First-principles data

trigonal Ti4Nb3Pt2 (P-3m1), neutral Ti monovacancy (VTi) (next to 4 Nb, 4 Pt and 6 Ti), 36 atoms per supercell, pure elements as reference by GGA-PBEsol -> defect formation energy 3.11 eV
Sr3Pd4Bi4 (Immm) by r²SCAN+rVV10 -> computed energy gap 0.00 eV
orthorhombic Li4Zn(NH2)6 (C222_1) by r²SCAN -> energy offset between the first and second valence bands 0.00 eV
orthorhombic MgAgZn2Se4 (Ama2) by GGA-PBEsol -> heat of formation -0.57 eV atom⁻¹